[r²SCAN+rVV10] SiGe (110) with a Sr₂In₂O₅ (100) overlayer: minimum distance across the interface d_min = 1.63 angstrom
[DFT-r2SCAN] TiCoSi [P-62m]: logarithmic derivative of the magnetic moment with respect to volume = 4.02, bulk modulus (K) = 181 GPa
[HSE06+BSE] CaK₂Cl₄ [C2/m]: electron–hole binding energy of the lowest direct excitonic state = 1.079 eV, lowest bright exciton energy = 5.430 eV, n_BSE(589 nm) = 1.755
[DFT-PBEsol] CdTi₂C MAX phase: ΔEf = -0.60 eV per atom
[r²SCAN+rVV10] AgRbPS₃ [C2/m]: me* = 0.41 m₀
[r²SCAN with HSE06 band edges] HfCa₆O₈ [Fm3̄m], Ca vacancy defect (Vac_Ca), growth conditions giving the lowest defect formation energy: defect formation energy E^f for a mid-gap Fermi level = 0.54 eV
[DFT-HSE06] BiBa₂Li₂Sb [Imma], +2% biaxial (001) strain at constant perpendicular cell length: theoretical electronic band gap = 0.81 eV
[HSE06+D3(BJ)] ordered In₀.₅Ga₀.₅S₀.₅Te₀.₅ [P3̄m1], -1% biaxial strain parallel to (0001): theoretical minimum direct band gap = 0.419 eV, energy relative to the unstrained structure = 1.561 meV atom⁻¹, mean in-plane stress σ∥ (positive = tensile) = -0.959 GPa